{"formula": "tetragonal Ac2SrO4", "sg": "I-42d", "xc": "r2SCAN, of the electrons alone, at long wavelengths", "refractive index": 2.076, "birefringence": 0.005}
{"formula": "Rb2LiAlF6", "sg": "Fm-3m", "xc": "r2SCAN, of the electrons alone, at long wavelengths", "refractive index": 1.452, "birefringence": 0.000}
{"formula": "orthorhombic CuLi3O2", "sg": "Ibam", "xc": "r2SCAN, of the electrons alone", "refractive index": 2.020, "birefringence": 0.264}
{"formula": "CsLaO2", "sg": "P63/mmc", "xc": "PBEsol, of the electrons alone", "refractive index": 2.058, "birefringence": 0.079}
{"formula": "hexagonal SrTh2O6", "sg": "P6_3/mmc", "xc": "r2SCAN, of the electrons alone, at long wavelengths", "refractive index": 2.009, "birefringence": 0.043}